Mn6 S9 Sb2 (No. 162) / PBEsol, on the structure from r2SCAN+rVV10 / electronic dielectric constant calculated with PBEsol 17.46